DFT results

| compound | space group | method | volume of the conventional unit cell [Å³] | number of atoms in the cell |
|---|---|---|---|---|
| AlGe<sub>2</sub>La<sub>2</sub>Pt | #7 | r²SCAN | 281.6 | 12 |